Q: What does DFT-r2SCAN give for Nd5As2O10Cl (C2/m)?
A: The O 2p orbital occupancy per atom is 4.9, the band center ε_2p − E_VBM of occupied O states is -2.42 eV, the Cl 3p orbital occupancy per atom is 5.5 and the band center ε_3p − E_VBM of occupied Cl states is -2.22 eV.

Task: estimate the r2SCAN+rVV10 result for triclinic C11H7AuIN (P-1, no. 2).
Answer: N 2p orbital occupancy per atom 2.9, band center ε_2p − E_VBM of occupied N states -5.19 eV, H 1s orbital occupancy per atom 0.7, band center ε_1s − E_VBM of occupied H states -5.86 eV, Au 5d orbital occupancy per atom 9.6 and band center ε_5d − E_VBM of occupied Au states -2.80 eV

Q: What does DFT-r2SCAN give for trigonal YMgPt2Ge2 (P-3m1, no. 164)?
A: The Y 4d orbital occupancy per atom is 2.0, the normalized first moment of the occupied Y 4d projected density of states about EF is -2.84 eV, the Pt 5d orbital occupancy per atom is 9.1, the normalized first moment of the occupied Pt 5d projected density of states about EF is -3.81 eV, the Ge 4s orbital occupancy per atom is 1.5 and the normalized first moment of the occupied Ge 4s projected density of states about EF is -9.38 eV.

Q: What does DFT-r2SCAN give for hexagonal Y2OSeF2 (P6_3/m, no. 176)?
A: The Y 4d orbital occupancy per atom is 1.3, the band center ε_4d − E_VBM of occupied Y states is -3.81 eV, the O 2p orbital occupancy per atom is 4.9, the band center ε_2p − E_VBM of occupied O states is -2.92 eV, the Se 4p orbital occupancy per atom is 4.8 and the band center ε_4p − E_VBM of occupied Se states is -1.30 eV.

Q: What does DFT-r2SCAN give for trigonal Ca3Pt9B2As (P-3m1, no. 164)?
A: The As 4p orbital occupancy per atom is 3.7 and the normalized first moment of the occupied As 4p projected density of states about EF is -5.11 eV.

Q: What does DFT-r2SCAN give for monoclinic Ca3Pd2Ag4 (C2/m, no. 12)?
A: The Pd 4d orbital occupancy per atom is 9.7, the normalized first moment of the occupied Pd 4d projected density of states about EF is -2.49 eV, the Ag 4d orbital occupancy per atom is 9.9 and the normalized first moment of the occupied Ag 4d projected density of states about EF is -5.00 eV.

Task: estimate the r2SCAN+U result for triclinic BaMgCo2F8 (P-1, no. 2).
Answer: Ba 5p orbital occupancy per atom 5.9, band center ε_5p − E_VBM of occupied Ba states -10.41 eV, Co 3d orbital occupancy per atom 7.1, band center ε_3d − E_VBM of occupied Co states -2.23 eV, F 2p orbital occupancy per atom 5.8 and band center ε_2p − E_VBM of occupied F states -3.52 eV

Q: What does DFT-r2SCAN give for CsBiF4 (Cmcm)?
A: The F 2p orbital occupancy per atom is 5.7 and the band center ε_2p − E_VBM of occupied F states is -3.35 eV.

Task: estimate the DFT-r2SCAN result for cubic Fe2TaGe (Fm-3m, no. 225).
Answer: Fe 3d orbital occupancy per atom 7.0, normalized first moment of the occupied Fe 3d projected density of states about EF -2.22 eV, Ta 5d orbital occupancy per atom 4.1, normalized first moment of the occupied Ta 5d projected density of states about EF -3.34 eV, Ge 4s orbital occupancy per atom 1.3 and normalized first moment of the occupied Ge 4s projected density of states about EF -10.51 eV

Q: What does r2SCAN+rVV10 give for triclinic C13H16N2O3 (P-1, no. 2)?
A: The N 2p orbital occupancy per atom is 3.6 and the band center ε_2p − E_VBM of occupied N states is -6.14 eV.

Q: What does DFT-r2SCAN give for Heusler LuNi2Sn (Fm-3m, no. 225)?
A: The Lu 5d orbital occupancy per atom is 2.5, the normalized first moment of the occupied Lu 5d projected density of states about EF is -3.06 eV, the Lu 4f orbital occupancy per atom is 14, the normalized first moment of the occupied Lu 4f projected density of states about EF is -4.47 eV, the Ni 3d orbital occupancy per atom is 8.9 and the normalized first moment of the occupied Ni 3d projected density of states about EF is -1.81 eV.

Task: estimate the DFT-r2SCAN result for monoclinic EuAgScS3 (C2/m, no. 12).
Answer: Ag 4d orbital occupancy per atom 9.8, normalized first moment of the occupied Ag 4d projected density of states about EF -4.74 eV, Eu 5d orbital occupancy per atom 1.4, Eu 4f orbital occupancy per atom 6.9, normalized first moment of the occupied Eu 4f projected density of states about EF -0.18 eV and Sc 3d orbital occupancy per atom 1.6